DFT results

[r²SCAN+rVV10] CdIn2Te4 in I-42m: energy above the hull (EAH) = 0.0 meV atom⁻¹, cohesion energy = 2.85 eV atom⁻¹, density = 5.76 g/cm3, formation energy per atom including spin-orbit coupling = -0.466 eV atom⁻¹; vs measured: CdIn2Te4 (defect chalcopyrite, I-4): density = 5.9 g/cm³
[r²SCAN+U] CaMg14MnO16 in Pmmm: energy above the hull (EAH) = 47 meV atom⁻¹, density = 3.68 g/cm3
[r²SCAN+rVV10] UHo3Cs3S8 in No. 166 (remark: 4f levels left out): energy above the hull (EAH) = 0.0 meV atom⁻¹, density = 5.11 g/cm3, net non-4f magnetic moment = 0.00 μB per formula unit
[DFT (r2SCAN)] AcBaBS4 in No. 11: energy above the hull (EAH) = 9 meV atom⁻¹, cohesion energy = 5.22 eV atom⁻¹, density = 4.92 g/cm3, formation energy per atom including spin-orbit coupling = -1.850 eV atom⁻¹
[r²SCAN+U] Na2MnAsO7C in No. 11: energy above the hull (EAH) = 0.0 meV atom⁻¹, density = 3.13 g/cm3
[r²SCAN+rVV10] Re2YbO8 in No. 164: energy above the hull (EAH) = 16 meV atom⁻¹, cohesion energy = 5.91 eV atom⁻¹, density = 6.75 g/cm3, formation energy per atom including spin-orbit coupling = -2.165 eV atom⁻¹
[r²SCAN+rVV10] C17H14FIO2S in No. 2: energy above the hull (EAH) = 224 meV atom⁻¹, cohesion energy = 4.99 eV atom⁻¹, density = 1.90 g/cm3, formation energy per atom including spin-orbit coupling = -0.136 eV atom⁻¹
[DFT (r2SCAN)] Gd4GeO8 in No. 62: energy above the hull (EAH) = 0.0 meV atom⁻¹, cohesion energy = 6.63 eV atom⁻¹, density = 7.51 g/cm3; vs measured: Gd4GeO8 (phase not stated): density = 7.77 g/cm³
[r²SCAN+rVV10] C14H12N4O3 in No. 2: energy above the hull (EAH) = 244 meV atom⁻¹, cohesion energy = 5.13 eV atom⁻¹, density = 1.57 g/cm3
[r²SCAN+rVV10] C26H37ClO6SSi in No. 1: energy above the hull (EAH) = 223 meV atom⁻¹, cohesion energy = 4.58 eV atom⁻¹, density = 1.37 g/cm3
[r²SCAN+U] Pu3ScCs2O12 in No. 12: energy above the hull (EAH) = 62 meV atom⁻¹, density = 6.34 g/cm3
[r²SCAN+rVV10] NpIn3Cl7 in No. 8: energy above the hull (EAH) = 102 meV atom⁻¹, cohesion energy = 3.56 eV atom⁻¹, density = 4.29 g/cm3, formation energy per atom including spin-orbit coupling = -1.544 eV atom⁻¹